Computed values

BEEF-vdW gives tetragonal InPS4 (I-4, tetragonal) a unit-cell volume (Z = 2) of 316.3 Å³.
r²SCAN gives tetragonal KInSe2 (I-42d, tetragonal) a unit-cell volume of 524.0 Å³ and a number of formula units Z of 4.